{"formula": "triclinic Co3F10", "sg": "P-1, #2", "xc": "r2SCAN+U", "unit-cell volume [Å³]": 167.8, "number of formula units Z": 1}
{"formula": "rhombohedral MgHfO3", "sg": "R-3, #148", "xc": "r2SCAN", "unit-cell volume (hexagonal axes, Z = 6) [Å³]": 342.6}
{"formula": "zinc-blende TaC", "xc": "SevenNet-l3i5 (machine-learned potential)", "unit-cell volume (Z = 4) [Å³]": 113.1}
{"formula": "orthorhombic In2GaAlP4", "sg": "Fmm2, #42", "xc": "GFN1-xTB (tight binding)", "unit-cell volume [Å³]": 1525, "number of formula units Z": 8}
{"formula": "tetragonal NaMgP", "sg": "P4/nmm, #129", "xc": "r2SCAN", "unit-cell volume (6 atoms) [Å³]": 127.6, "volume per atom [Å³]": 21.27}
{"formula": "monoclinic IrTaO5", "sg": "P21/c, #14", "xc": "r2SCAN+rVV10", "unit-cell volume [Å³]": 634.5, "number of formula units Z": 8, "volume per atom [Å³]": 11.33}
{"formula": "orthorhombic Cs2AgAs", "sg": "Cmcm, #63", "xc": "r2SCAN", "unit-cell volume [Å³]": 593.4, "number of atoms in the cell": 16, "volume per atom [Å³]": 37.09}
{"formula": "trigonal Ba2SrZn2", "sg": "P-3m1, #164", "xc": "vdW-DF3-opt2", "unit-cell volume [Å³]": 183.2, "number of formula units Z": 1, "volume per atom [Å³]": 36.64}